DFT results

We ran DFT (PBE) on Ti3Ni12Al [P-6m2] and found that its unit cell volume (Z = 1) is 184.8 Å³.

We ran DFT (PBEsol) on Li2Sb2Se3S [P1] and found that its unit cell volume (8 atoms) is 175.4 Å³ and its volume per atom is 21.92 Å³.

We ran r2SCAN meta-GGA on Hf3VRu4 [P4/mmm] and found that its conventional cell volume (Z = 1) is 128.2 Å³.

We ran r2SCAN meta-GGA on LaHfSbO6 [P-6c2] and found that its cell volume (18 atoms) is 260.8 Å³ and its volume per atom is 14.49 Å³.

We ran r²SCAN+rVV10 on Ba2MgBi2 [Cmc2_1] and found that its conventional cell volume is 796.0 Å³, its number of formula units Z is 4 and its volume per atom is 39.80 Å³.

We ran r²SCAN+rVV10 on KNa(CN)2 [R-3m] and found that its volume of the conventional unit cell (hexagonal axes, 18 atoms) is 340.6 Å³.

We ran MACE-MPA-0 (machine-learned potential) on Pt2Cu3Al3 [P-6m2] and found that its unit cell volume (8 atoms) is 120.0 Å³.

We ran DFT (PBE) on L12 YTl3 and found that its unit cell volume is 109.2 Å³, its number of formula units Z is 1 and its volume per atom is 27.29 Å³.

When sc As is calculated with PBE+rVV10L, the unit-cell volume is 20.14 Å³ and the number of atoms in the cell is 1.

We ran r2SCAN meta-GGA on Hf2Te [C2/m] and found that its volume of the unit cell (Z = 8) is 577.4 Å³.

When ZrTaFeRu [P4mm] is calculated with r2SCAN meta-GGA, the conventional cell volume (4 atoms) is 63.76 Å³.

We ran DFT (PBEsol) on Sn3VN [C2/m] (remark: doubtful: the cells may differ in a second way, such as a distortion that only some of them made, so their differences needn't come from the stated change) and found that its cell volume V is 416.0 Å³, its number of formula units Z is 4 and its volume per atom is 20.80 Å³.

When FeAlSn [I4mm] is calculated with LAK (remark: doubtful: the run may have ended in a false, metastable or unconverged electronic or spin state), the unit-cell volume (6 atoms) is 97.29 Å³.

We ran SG4 on PdRu6 [R-3m] and found that its volume of the unit cell (hexagonal axes) is 283.9 Å³ and its number of atoms in the cell is 21.

When Zn2SSe [P3m1] is calculated with BEEF-vdW, the unit-cell volume is 89.09 Å³ and the number of formula units Z is 1.

When LaZn3P3 [P6_3/mmc] is calculated with r2SCAN meta-GGA, the unit cell volume (Z = 2) is 286.6 Å³ and the volume per atom is 20.47 Å³.

When LaAu2AgGa2 [P-3m1] is calculated with MACE-MPA-0 (machine-learned potential), the cell volume V (6 atoms) is 125.4 Å³.

When Sn3Si2 [R-3m] is calculated with r2SCAN meta-GGA, the unit cell volume (hexagonal axes) is 861.4 Å³ and the number of formula units Z is 6.

When Ru3Co [Imm2] is calculated with HSE06 hybrid DFT, the volume of the conventional unit cell (8 atoms) is 104.2 Å³.

We ran EAM (force field) on WPd4 [I4/m] and found that its volume of the conventional unit cell (Z = 2) is 155.5 Å³.

When ordered Hg0.2Cd0.8S [R3m] is calculated with DFT (PBEsol), the cell volume V (hexagonal axes) is 748.7 Å³ and the number of atoms in the cell is 30.

We ran PET-OMAD-S+D3(BJ) (machine-learned potential) on In2TeSe [R3m] and found that its conventional cell volume (hexagonal axes) is 360.2 Å³ and its number of atoms in the cell is 12.

We ran r2SCAN meta-GGA on Li4CrFe3O8 [P2/m] and found that its volume of the unit cell is 143.6 Å³ and its number of atoms in the cell is 16.

We ran r2SCAN meta-GGA on ScNiZn [Cmcm] and found that its unit cell volume (Z = 4) is 183.1 Å³.